Calculated properties

With the RPA on the volume (on r2SCAN's orbitals), we obtain for YCu₄Al₂ [Cmmm] a volume by the RPA of 15.90 Å³ per atom.